| crystal | space group | system | functional | change in volume ΔV/V0 upon adopting the ZrBeSi prototype structure [%] | Eg(ZrBeSi-type) − Eg(original phase) at the DFT level [eV] |
|---|---|---|---|---|---|
| cubic scandium gold germanide ScAuGe | F-43m | type: ZrBeSi | a second structure type | -6.2 | -0.53 |